We ran HSE06 + spin-orbit coupling on electrons in LiScGeO4 [Pnma] and found that its Seebeck coefficient at 900 K (doping 1e+18 per cm³) is -568 μV/K, its Seebeck coefficient at 900 K (doping 1e+19 per cm³) is -371 μV/K, its Seebeck coefficient at 900 K (doping 1e+20 per cm³) is -186 μV/K and its Seebeck coefficient at 900 K (doping 1e+21 per cm³) is -62 μV/K. When conduction electrons in wurtz-kesterite Ag₂CdSnS₄ is calculated with HSE06 + spin-orbit coupling, the Seebeck coefficient at 900 K (doping 1e+18 per cm³) is -420 μV/K, the Seebeck coefficient at 900 K (doping 1e+19 per cm³) is -230 μV/K and the Seebeck coefficient at 900 K (doping 1e+20 per cm³) is -85 μV/K. When conduction electrons in MgHg₄Te₅ [I4̄m2] is calculated with r²SCAN + spin-orbit coupling (remark: The undoped crystal's own electrons and holes change the coefficient by 10 μV/K or more up to 10¹⁸ per cm³ at 300 K, up to 10¹⁸ at 600 K and up to 10¹⁹ at 900 K, and the second set's often at heavier doping and lower temperature too. Those values hang on the gap, and on giving electrons and holes the same relaxation time. r2SCAN can close a real gap. HSE06 gives these bands a gap of 0.22 eV), the Seebeck coefficient at 900 K (doping 1e+18 per cm³) is -74 μV/K and the Seebeck coefficient at 900 K (doping 1e+19 per cm³) is -94 μV/K. We ran r²SCAN + spin-orbit coupling on conduction electrons in β-thulium disilicate and found that its Seebeck coefficient at 900 K (doping 1e+18 per cm³) is -548 μV/K, its Seebeck coefficient at 900 K (doping 1e+19 per cm³) is -351 μV/K and its Seebeck coefficient at 900 K (doping 1e+20 per cm³) is -167 μV/K.